First-principles data

## ordered Pt3Ga0.5Al0.5 in P4/mmm
r²SCAN results
enthalpy of formation: -0.59 eV atom⁻¹

## KFe(SO4)2 in P-3
r²SCAN+U results
energy above the ground-state hull: 0.0 meV atom⁻¹
ρ: 2.95 g/cc
experiment: KFe(SO4)2 (yavapaiite, C2/m): density 2.92 g/cm³ (calculated from unit cell, X-ray)

## ZnS in P3m1
r²SCAN results
Fröhlich coupling constant α for electrons: 0.527
electron polaron stabilization energy: 22 meV
electron polaron mass: 0.21 m0

## Sc2MnZn3 in P63/mmc
r²SCAN results
bare Drude plasma energy: 3.94 eV
minimum unscreened plasma energy over polarizations: 3.01 eV
lowest bulk plasmon energy: 13.62 eV
plasmonic FOM (−Re ε/Im ε) at 633 nm: 0.46
percentage of solar radiation absorbed by an opaque slab: 40 %
daylight transmittance of a 10 nm film: 34 %

## MgHg3Te4 in P-43m, Te on Hg's site
r²SCAN+rVV10 with HSE06 band edges results
unpaired electron count at charge +2: 0.00
unpaired electron count at charge +1: 1
unpaired electron count at charge 0: 0.00

## Ba3Ca2Si2N6 in C2/c, N vacancy (V_{N}), site 8f at 0.06 0.45 0.37
r²SCAN with HSE06 band edges results
ε(2+/3+) − Ev: 0.40 eV
Ec − ε(2+/3+): 2.24 eV
ε(+/2+) − Ev: 0.91 eV
Ec − ε(+/2+): 1.72 eV
ε(0/+) − Ev: 2.36 eV
donor ionization energy (0/+): 0.28 eV

## Cs2NpPu2S6 in C2/m
r²SCAN+rVV10 results
hole effective density of states (Nv) at 300 K: 8.1e+20 cm^-3
energy separation to the next valence band of the same spin: 0.00 eV
depth of the opposite-spin valence-band top below the VBM: 1.64 eV

## Sr2MoOS3 in Pnma
r²SCAN results
enthalpy of formation: -1.81 eV atom⁻¹

## Sr2Pd6Ga in C2/m
HSE results
atomic volume: 19.3 Å^3/atom

## RbKBa5Nb8O26 in P2/m
r²SCAN results
magnetization M: 0.00 Bohr magnetons per atom

## CsSb4F13 in I-4
r²SCAN results
average Bader volume of Cs: 35.3 Å^3
average Bader volume of Sb: 18.5 Å^3
average Bader volume of F: 15.5 Å^3

## ErFe4Ge2(110) surface in Pnnm
r²SCAN results
COOH adsorption energy (r2SCAN): -1.66 eV
HCOO adsorption energy (r2SCAN): -3.41 eV
COOH adsorption energy minus HCOO adsorption energy with the r2SCAN meta-GGA functional: 1.756 eV

## amorphous As34Ag21Se23S22
r²SCAN+rVV10 results
remark: a learned potential made the glass
mass density: 5.164 g/cc
E: 28.067 GPa
CN_avg: 3.547
mean bond length: 2.548 angstrom
energy of formation ΔEf: -0.031 eV atom⁻¹

## YSbI6 in C2
r²SCAN shifted to the HSE06 gap + SOC results
refractive index at 589 nm normal to the ab plane: 2.60
refractive index for 589 nm light polarised parallel to the b-axis: 2.72
refractive index along the a axis at 589 nm: 2.73

## Rb3CuHg2F9 in C2/m
r²SCAN results
shortest Cu–F distance: 1.88 angstrom
shortest Hg–F distance: 2.25 angstrom
shortest Rb–F distance: 2.89 angstrom

## K2PuSbS4 in P2/m
r²SCAN+rVV10 shifted to the HSE06 gap results
zero-frequency electronic refractive index: 2.46
high-frequency dielectric constant: 6.05
RI at 589 nm: 2.66
long-wavelength Δn: 0.293
Δn at 589 nm: 0.435
E_onset (direct absorption, α = 1/μm): 2.36 eV

## B4P2AsSb in Amm2
GGA-PBEsol results
remark: doubtful
mean high-frequency relative permittivity: 10.41
average lattice thermal conductivity at 300 K: 192.1 W m-1 K-1
directionally averaged lattice thermal conductivity at 300 K without isotope scattering: 224.9 W m-1 K-1
isotropically averaged refractive index n(λ → ∞): 3.227

## Ti3Br7Cl in Cm
r²SCAN+U+rVV10 shifted to the HSE06 gap results
theoretical onset energy in excess of the band gap Eg: 0.03 eV
E_onset (direct absorption, α = 10/μm): 1.26 eV
direct absorption coefficient at 589 nm: 0.59 per μm
theoretical maximum power conversion efficiency of a 0.5 μm thick solar cell from direct absorption: 27.6 %

## arsenopyrite-type RhSb2, Se substitutional on Sb (Se_{Sb}), site 4e at 0.16 0.14 0.83, in the growth that favours it most
r²SCAN with HSE06 band edges results
formation energy (charge +1, Fermi level at VBM): 0.30 eV
formation energy (charge 0, Fermi level at VBM): 0.41 eV

## La6Ir2Pt in P-31m
r²SCAN results
ρ: 7.70 g/cc
ΔE vs. competing phases: 33 meV atom⁻¹
cohesive energy (E_coh): 5.56 eV atom⁻¹
electronic density of states at the Fermi level N(EF): 0.75 per eV per atom

## NaInGe in F-43m
r²SCAN results
In 5s projected DOS at the Fermi level (states/eV per In atom): 0.00
In 5p projected DOS at the Fermi level (states/eV per In atom): 0.005
Ge 4s projected DOS at the Fermi level (states/eV per Ge atom): 0.00
Ge 4p projected DOS at the Fermi level (states/eV per Ge atom): 0.027

## C6H4CsNO3 in P21/c, C vacancy (V_{C}), site 4e at 0.49 0.0 0.66
r²SCAN+rVV10 with HSE06 band edges results
remark: further charges may be stable
zero-phonon line (ZPL) for electron capture at q = +1: 2.81 eV
lattice relaxation energy for electron capture by the +1 charge state: 0.66 eV
average phonon energy for electron capture in charge state +1: 146 meV
PL band maximum ħω_max for radiative capture of a CBM electron in charge state +1: 2.14 eV
spectral width of the emission at T = 300 K (e⁻ capture, initial q = +1): 0.74 eV

## Cs4Np3O10 in I4/mmm
r²SCAN results
magnetisation μ0M: 0.19 T
spin polarization at EF: 100 %

## hcp Ru in P63/mmc
DFT-LDA results
near-Fermi-level density of states (DOS, window half-width ≈ 0.2 eV): 0.779 states/eV per atom
Fermi velocity averaged over the Fermi surface: 6.694 10⁵ m/s